Simulation summary

According to r2SCAN meta-GGA, ZrOsGe in #189 has a shear elastic modulus of 105 GPa, a Young's modulus E of 270 GPa, a Poisson ratio of 0.29, a ρ of 11.8 g/cm^3, a bulk modulus of 212 GPa and an AU of 0.13. At the r2SCAN+rVV10 level, Rb5SrNbAs4 in Cc shows an E_above_hull of 0.0 meV atom⁻¹, a cohesive energy Ec of 3.04 eV/atom and a ρ of 3.85 g/cm^3. According to r2SCAN+U, Sr3Cu2O5 in Immm has a heat of formation of -2.22 eV/atom. At the HSE06 + SOC level, Bi2GeSe4 in #160 shows an intrinsic thermopower at 300 K of 57 μV/K, an intrinsic thermopower at 600 K of 28 μV/K and an intrinsic thermopower at 900 K of 2 μV/K. At the PET-OMat-S+D3(BJ) (machine-learned potential) level, BiTe2Br4 in #2 shows a heat of formation of -0.68 eV/atom. According to HSE06 hybrid DFT, V7O13 in P-1 has a CBM effective mass of 3.10 m0. At the r2SCAN+U level, CeMnPuO6 in #102 shows an E_above_hull of 192 meV atom⁻¹ and a ρ of 7.10 g/cm^3. At the r2SCAN+rVV10 level, PbPdPaSe3 in P21/m shows a n(Pb 6s) per atom summed over filled states of 1.9, a centre of gravity of the occupied Pb 6s states with respect to the top of the valence band of -8.36 eV, a n(Pb 6p) per atom summed over filled states of 1.7, a n(Pd 4d) per atom summed over filled states of 9.3, a centre of gravity of the occupied Pd 4d states with respect to the top of the valence band of -2.94 eV and a n(Pa 6d) per atom summed over filled states of 2.5. At the r2SCAN meta-GGA level, MgPt3Sn5 in #15 shows a plasma energy of 4.64 eV, an rms Fermi velocity ⟨v_F²⟩^(1/2) of 7.44 ×10⁵ m/s, a λ × ρ0 of 19.0 ×10⁻¹⁶ Ω m², an ωp,min of 4.28 eV, a largest principal value of ωp of 4.85 eV and a ρ × λ (best axis) of 18.0 ×10⁻¹⁶ Ω m². According to r2SCAN meta-GGA, Ni9Sb2As in #123 has a g(EF) of 0.92 per eV per atom. At the r2SCAN+rVV10 level, C18H20CuN6O14 in #2 shows a magnetic moment per atom of 0.02 μB per atom. At the HSE06 hybrid DFT level, CaRh3InGe in P-6m2 shows a lowest q = 0 optical phonon frequency ν_opt (minus sign if imaginary) of -32.69 cm⁻¹. At the r2SCAN meta-GGA level, Nb5Fe in #12 shows a magnetic moment per atom of 0.06 μB per atom. According to r2SCAN meta-GGA, Sr2ZnAl2 in #12 has a lightness (L*) of 77, a CIELAB a* (+ red, − green) of 1, a b* of -1 and a chroma in the CIE L*a*b* colour space of 2. According to r2SCAN meta-GGA, ordered CaSe0.5S0.5 in #166 has a S rms vibrational amplitude per axis at 0 K of 5.3 pm, a S rms vibrational amplitude per axis at 300 K of 9.0 pm, a Ca rms vibrational amplitude per axis at 0 K of 5.1 pm, a Ca rms vibrational amplitude per axis at 300 K of 9.3 pm, a Se rms vibrational amplitude per axis at 0 K of 4.3 pm and a Se rms vibrational amplitude per axis at 300 K of 8.9 pm. At the HSE06+D3(BJ) level, CuS2TaO7 in #63 shows a strong-absorption onset (α = 10 μm⁻¹) of 5.356 eV, a spectral reflectance at 589 nm of 11.67 %, a n at 589 nm of 2.038, an extinction coefficient κ (λ = 589 nm) of 0.000, a n at 193 nm of 2.732 and an extinction coefficient κ (λ = 193 nm) of 0.454. At the r2SCAN meta-GGA level, Cu2BeSiS4 in #121 shows a shear elastic modulus of 45.5 GPa, a Young's modulus E of 117 GPa, a Poisson ratio of 0.29, a ρ of 3.66 g/cm^3, a bulk modulus of 94.0 GPa and an AU of 0.60. According to r2SCAN meta-GGA, La2NiMnO6 in #225 has a Curie–Weiss temperature of 507 K and a magnon bandwidth W of 323 meV. Measurements on LaMn0.5Ni0.5O3 (alloy, orthorhombic, Pnma) find a Curie-Weiss temperature of 300 K. At the r2SCAN+rVV10 level, C8H6O4 in #14 shows a m*_DOS (electrons) of 3.7 m0, a 300 K effective density of conduction-band states NC of 1.8e+20 per cm³, an energy separation to the next conduction band of 0.00 eV, a hole eff. mass of 2.5 m0, a m*_DOS,h of 3.3 m0 and a Nv at 300 K of 1.5e+20 per cm³. At the r2SCAN+rVV10 level, R32 Ni3Se2(10-11)/P6_3mc InN(11-20) shows a closest atomic contact across the interface of 1.96 Å and a dipole-induced potential shift at the interface of 0.0963 eV. According to r2SCAN with HSE06 band edges, Al on Be's site in HgBeS2 in Pna21 (in the growth that favours it most) has a formation energy (EF = Eg/2) of -0.14 eV. At the r2SCAN+rVV10 level, MnBr2F8 in #2 shows an E_above_hull of 225 meV atom⁻¹, a cohesive energy Ec of 2.66 eV/atom and a ρ of 3.86 g/cm^3. According to HSE06 hybrid DFT, FeSbO2Cl in #1 has a calculated VBM–CBM gap of 3.22 eV. According to r2SCAN meta-GGA, a (10-11) slab of SrCu2Ga in #166 (Ga termination above Cu) has a workfunction of 4.20 eV. At the r2SCAN meta-GGA level, AuZn3 in P63/mmc shows a reflectance at 450 nm of 77 %, a reflectance at 550 nm of 69 %, a reflectance at 633 nm of 64 % and a reflectance at 650 nm of 63 %. At the r2SCAN meta-GGA level, NpHS in P-6m2 shows an electric field gradient Vzz at H of -0.55 ×10²¹ V/m², an asymmetry parameter of the electric field gradient at H of 0.14, a magnitude of e²qQ/h at the H site of 0.038 MHz, a highest ν_NQR(H) of 0.030 MHz, an electric field gradient Vzz at S of 1.50 ×10²¹ V/m² and an asymmetry parameter of the electric field gradient at S of 0.17. According to r2SCAN meta-GGA, YCuSe2 in #62 has an electric field gradient Vzz at Y of -0.70 ×10²¹ V/m², an asymmetry parameter of the electric field gradient at Y of 0.60, an electric field gradient Vzz at Cu of -2.56 ×10²¹ V/m², an asymmetry parameter of the electric field gradient at Cu of 0.05, a magnitude of e²qQ/h at the Cu site of 13.6 MHz and a highest ν_NQR(Cu) of 6.82 MHz. According to r2SCAN meta-GGA, KYBeF6 in #11 has a phonon free energy Fph(50 K) of 58 meV atom⁻¹, a phonon free energy Fph(100 K) of 55 meV atom⁻¹, a phonon free energy Fph(200 K) of 43 meV atom⁻¹, a phonon free energy Fph(298 K) of 23 meV atom⁻¹, a phonon free energy Fph(600 K) of -78 meV atom⁻¹ and a phonon free energy Fph(1000 K) of -268 meV atom⁻¹. According to r2SCAN meta-GGA, Ti2CrB6 in P6/mmm (remark: metallic, and in good metals electrons carry most of the heat) has a B/G ratio of 1.02, a longitudinal speed of sound of 11.0 km/s, a shear-wave speed cs of 7.18 km/s, a Debye velocity of 7.87 km/s, a Debye temperature (ΘD) of 1158 K and a glass limit of κ_lat of 3.4 W/mK. According to r2SCAN+rVV10 with HSE06 band edges, the Pnma LaRhO3(100)/R3c BiFeO3(11-20) heterojunction has a valence band offset ΔEv (positive if lower in the substrate) of 0.63 eV and a conduction band offset ΔEc (positive if lower in the substrate) of -0.60 eV. According to HSE06 hybrid DFT, Cu substituting for Ta (Cu(Ta)) in a-Ta2O5 (remark: this method failed its lab check; a learned potential made the glass) has a standard deviation of the (-2/-3) trap level above EV among sites of 0.30 eV, a standard deviation of the (-3/-4) trap level above EV among sites of 0.55 eV and a standard deviation of the (-1/-3) trap level above EV among sites of 0.22 eV. At the r2SCAN+rVV10 level, Ba7Bi4O in #12 shows a hole effective mass perpendicular to the bc plane of 1.5 m0, a b-axis hole effective mass of 1.7 m0 and a hole effective mass along the c axis of 3.5 m0.